lithium manganese bromide (Li2MnBr6) [R-3] by r2SCAN+U+rVV10 -> electron density-of-states effective mass 3.7 m_0, effective density of states for electrons at room temperature 1.8e+20 cm⁻³, CB1–CB2 separation within the CBM spin channel 0.09 eV, separation between the spin-up and spin-down conduction band minima 2.27 eV, effective hole mass 1.3 m_0, mh* (DOS) 1.2 m_0
cesium gold protactinium telluride (CsAuPaTe3) [Cmcm] by r2SCAN+rVV10 -> electron density-of-states effective mass 11 m_0, effective density of states for electrons at room temperature 8.9e+20 cm⁻³, CB1–CB2 separation within the CBM spin channel 0.00 eV, mh* (DOS) 23 m_0, valence band effective density of states Nv at room temperature 2.8e+21 cm⁻³, valence-band separation Ev1 − Ev2 within the VBM spin channel 0.00 eV
brannerite-type MgV2O6 by r2SCAN -> electron density-of-states effective mass 11 m_0, effective density of states for electrons at room temperature 9.4e+20 cm⁻³, splitting between the lowest and second-lowest conduction bands 0.00 eV, effective hole mass 2.1 m_0, mh* (DOS) 6.9 m_0, valence band effective density of states Nv at room temperature 4.5e+20 cm⁻³
PaHfMoO6 [P-31c] by r2SCAN+U -> electron density-of-states effective mass 23 m_0, effective density of states for electrons at room temperature 2.8e+21 cm⁻³, CB1–CB2 separation within the CBM spin channel 0.00 eV, effective hole mass 4.8 m_0, mh* (DOS) 7.4 m_0, valence band effective density of states Nv at room temperature 5e+20 cm⁻³
Mn2VF8 [I-42m] by r2SCAN+U -> electron density-of-states effective mass 5.0 m_0, effective density of states for electrons at room temperature 2.8e+20 cm⁻³, CB1–CB2 separation within the CBM spin channel 0.74 eV, separation between the spin-up and spin-down conduction band minima 1.57 eV, effective hole mass 3.4 m_0, mh* (DOS) 5.8 m_0
Ruddlesden–Popper Cs2SnI2Cl2 [I4/mmm] by r2SCAN+rVV10 -> electron density-of-states effective mass 0.76 m_0, effective density of states for electrons at room temperature 1.6e+19 cm⁻³, splitting between the lowest and second-lowest conduction bands 0.00 eV, effective hole mass 0.28 m_0, mh* (DOS) 0.85 m_0, valence band effective density of states Nv at room temperature 2e+19 cm⁻³
Na4CaP6O18 [C2/c] by r2SCAN -> electron density-of-states effective mass 0.52 m_0, effective density of states for electrons at room temperature 9.5e+18 cm⁻³, splitting between the lowest and second-lowest conduction bands 0.65 eV, effective hole mass 17 m_0, mh* (DOS) 11 m_0, valence band effective density of states Nv at room temperature 8.8e+20 cm⁻³
strontium gadolinium copper telluride (SrGdCuTe3) [Cmcm] by r2SCAN+rVV10 -> electron density-of-states effective mass 0.86 m_0, effective density of states for electrons at room temperature 2e+19 cm⁻³, CB1–CB2 separation within the CBM spin channel 0.43 eV, effective hole mass 0.64 m_0, mh* (DOS) 1.0 m_0, valence band effective density of states Nv at room temperature 2.6e+19 cm⁻³
C12H15ClN2O2S [P-1] by r2SCAN+rVV10 -> electron density-of-states effective mass 5.0 m_0, effective density of states for electrons at room temperature 2.8e+20 cm⁻³, splitting between the lowest and second-lowest conduction bands 0.17 eV, effective hole mass 16 m_0, mh* (DOS) 15 m_0, valence band effective density of states Nv at room temperature 1.4e+21 cm⁻³
strontium selenide (SrSe) [R3m] by r2SCAN+rVV10 -> electron density-of-states effective mass 1.3 m_0, effective density of states for electrons at room temperature 3.8e+19 cm⁻³, splitting between the lowest and second-lowest conduction bands 1.66 eV, effective hole mass 0.60 m_0, mh* (DOS) 1.2 m_0, valence band effective density of states Nv at room temperature 3.2e+19 cm⁻³
thallium barium rhodium oxide (TlBa3RhO6) [R-3c] by r2SCAN -> electron density-of-states effective mass 0.60 m_0, effective density of states for electrons at room temperature 1.2e+19 cm⁻³, splitting between the lowest and second-lowest conduction bands 0.45 eV, effective hole mass 3.4 m_0, mh* (DOS) 7.4 m_0, valence band effective density of states Nv at room temperature 5e+20 cm⁻³
K2SbF5 [Cmcm] by r2SCAN -> electron density-of-states effective mass 1.9 m_0, effective density of states for electrons at room temperature 6.7e+19 cm⁻³, splitting between the lowest and second-lowest conduction bands 0.22 eV, effective hole mass 9.5 m_0, mh* (DOS) 12 m_0, valence band effective density of states Nv at room temperature 9.8e+20 cm⁻³
V2O2(AsO4) [P212121] by r2SCAN+U -> electron density-of-states effective mass 5.9 m_0, effective density of states for electrons at room temperature 3.6e+20 cm⁻³, CB1–CB2 separation within the CBM spin channel 0.00 eV, separation between the spin-up and spin-down conduction band minima 1.20 eV, effective hole mass 7.2 m_0, mh* (DOS) 5.7 m_0
Cs2PdI2Br4 [I4/mmm] by r2SCAN+rVV10 -> electron density-of-states effective mass 0.51 m_0, effective density of states for electrons at room temperature 9e+18 cm⁻³, splitting between the lowest and second-lowest conduction bands 0.74 eV, effective hole mass 1.1 m_0, mh* (DOS) 4.2 m_0, valence band effective density of states Nv at room temperature 2.2e+20 cm⁻³
cesium barium lanthanum chloride (CsBaLaCl6) [P-31c] by r2SCAN+rVV10 -> electron density-of-states effective mass 36 m_0, effective density of states for electrons at room temperature 5.4e+21 cm⁻³, splitting between the lowest and second-lowest conduction bands 0.00 eV, effective hole mass 12 m_0, mh* (DOS) 20 m_0, valence band effective density of states Nv at room temperature 2.2e+21 cm⁻³
K2NaCo(NO2)6 [Fm-3] by r2SCAN+U -> electron density-of-states effective mass 9.4 m_0, effective density of states for electrons at room temperature 7.3e+20 cm⁻³, splitting between the lowest and second-lowest conduction bands 0.00 eV, effective hole mass 3.2 m_0, mh* (DOS) 16 m_0, valence band effective density of states Nv at room temperature 1.6e+21 cm⁻³
cesium thallium ruthenium chloride (CsTlRuCl6) [P312] by r2SCAN+rVV10 -> electron density-of-states effective mass 4.5 m_0, effective density of states for electrons at room temperature 2.4e+20 cm⁻³, splitting between the lowest and second-lowest conduction bands 1.55 eV, effective hole mass 10 m_0, mh* (DOS) 19 m_0, valence band effective density of states Nv at room temperature 2.1e+21 cm⁻³
lead rhenium oxide (Pb2ReO5) [P2/c] by r2SCAN -> electron density-of-states effective mass 5.2 m_0, effective density of states for electrons at room temperature 3e+20 cm⁻³, CB1–CB2 separation within the CBM spin channel 0.00 eV, effective hole mass 1.9 m_0, mh* (DOS) 3.1 m_0, valence band effective density of states Nv at room temperature 1.3e+20 cm⁻³
C4H8N2O6U [C2/c] by r2SCAN+rVV10 -> electron density-of-states effective mass 23 m_0, effective density of states for electrons at room temperature 2.8e+21 cm⁻³, splitting between the lowest and second-lowest conduction bands 0.00 eV, effective hole mass 11 m_0, mh* (DOS) 9.0 m_0, valence band effective density of states Nv at room temperature 6.8e+20 cm⁻³
rubidium platinum telluride (Rb2Pt3Te4) [Fmmm] by r2SCAN+rVV10 -> electron density-of-states effective mass 0.85 m_0, effective density of states for electrons at room temperature 2e+19 cm⁻³, splitting between the lowest and second-lowest conduction bands 0.83 eV, effective hole mass 0.53 m_0, mh* (DOS) 0.73 m_0, valence band effective density of states Nv at room temperature 1.6e+19 cm⁻³
Co2OF3 [Cmcm] by r2SCAN+U -> electron density-of-states effective mass 8.0 m_0, effective density of states for electrons at room temperature 5.7e+20 cm⁻³, CB1–CB2 separation within the CBM spin channel 0.00 eV, separation between the spin-up and spin-down conduction band minima 2.24 eV, effective hole mass 9.8 m_0, mh* (DOS) 8.4 m_0
NaAlH4 [Cmcm] by r2SCAN -> electron density-of-states effective mass 1.6 m_0, effective density of states for electrons at room temperature 5.1e+19 cm⁻³, splitting between the lowest and second-lowest conduction bands 0.00 eV, effective hole mass 1.8 m_0, mh* (DOS) 7.8 m_0, valence band effective density of states Nv at room temperature 5.5e+20 cm⁻³
magnesium iron boride (MgFeB14) [Imma] by r2SCAN -> electron density-of-states effective mass 0.55 m_0, effective density of states for electrons at room temperature 1e+19 cm⁻³, CB1–CB2 separation within the CBM spin channel 0.16 eV, effective hole mass 6.7 m_0, mh* (DOS) 11 m_0, valence band effective density of states Nv at room temperature 8.6e+20 cm⁻³
sodium europium manganese hydride (NaEuMnH6) [F-43m] by r2SCAN -> electron density-of-states effective mass 1.3 m_0, effective density of states for electrons at room temperature 3.5e+19 cm⁻³, CB1–CB2 separation within the CBM spin channel 0.57 eV, separation between the spin-up and spin-down conduction band minima 0.66 eV, mh* (DOS) 34 m_0, valence band effective density of states Nv at room temperature 4.9e+21 cm⁻³
C10H6Cl6CoN2 [P-4b2] by r2SCAN+rVV10 -> electron density-of-states effective mass 19 m_0, effective density of states for electrons at room temperature 2.1e+21 cm⁻³, CB1–CB2 separation within the CBM spin channel 0.00 eV, effective hole mass 30 m_0, mh* (DOS) 15 m_0, valence band effective density of states Nv at room temperature 1.5e+21 cm⁻³
Sr6Se5S [C2/m] by r2SCAN+rVV10 -> electron density-of-states effective mass 0.98 m_0, effective density of states for electrons at room temperature 2.4e+19 cm⁻³, splitting between the lowest and second-lowest conduction bands 0.58 eV, effective hole mass 0.84 m_0, mh* (DOS) 1.7 m_0, valence band effective density of states Nv at room temperature 5.5e+19 cm⁻³
rubidium potassium silver chloride (RbKAgCl3) [P21/m] by r2SCAN+rVV10 -> electron density-of-states effective mass 0.77 m_0, effective density of states for electrons at room temperature 1.7e+19 cm⁻³, splitting between the lowest and second-lowest conduction bands 1.94 eV, effective hole mass 3.8 m_0, mh* (DOS) 7.3 m_0, valence band effective density of states Nv at room temperature 5e+20 cm⁻³
C9H8CuN4O3 [P-1] by r2SCAN+rVV10 -> electron density-of-states effective mass 13 m_0, effective density of states for electrons at room temperature 1.1e+21 cm⁻³, CB1–CB2 separation within the CBM spin channel 0.01 eV, separation between the spin-up and spin-down conduction band minima 0.67 eV, effective hole mass 13 m_0, mh* (DOS) 6.9 m_0
rubidium barium magnesium fluoride (Rb2BaMgF6) [P21/c] by r2SCAN -> electron density-of-states effective mass 0.49 m_0, effective density of states for electrons at room temperature 8.7e+18 cm⁻³, splitting between the lowest and second-lowest conduction bands 1.31 eV, effective hole mass 44 m_0, mh* (DOS) 37 m_0, valence band effective density of states Nv at room temperature 5.7e+21 cm⁻³
Sm(OH)2F [P21/m] by r2SCAN -> electron density-of-states effective mass 0.64 m_0, effective density of states for electrons at room temperature 1.3e+19 cm⁻³, splitting between the lowest and second-lowest conduction bands 1.32 eV, effective hole mass 2.5 m_0, mh* (DOS) 3.0 m_0, valence band effective density of states Nv at room temperature 1.3e+20 cm⁻³
thallium iron fluoride (TlFeF4) [C2/c] by r2SCAN+U -> electron density-of-states effective mass 29 m_0, effective density of states for electrons at room temperature 4e+21 cm⁻³, CB1–CB2 separation within the CBM spin channel 0.11 eV, effective hole mass 2.0 m_0, mh* (DOS) 2.2 m_0, valence band effective density of states Nv at room temperature 8e+19 cm⁻³
C3H11ClNOP [P-1] by r2SCAN+rVV10 -> electron density-of-states effective mass 0.69 m_0, effective density of states for electrons at room temperature 1.4e+19 cm⁻³, splitting between the lowest and second-lowest conduction bands 1.14 eV, effective hole mass 18 m_0, mh* (DOS) 20 m_0, valence band effective density of states Nv at room temperature 2.3e+21 cm⁻³